## MnPt<sub>5</sub> (Cmmm)
DFT (PBEsol) results
current-weighted MFP at 300 K: 9.0 nm
net majority-spin polarisation of the electric current: 33 %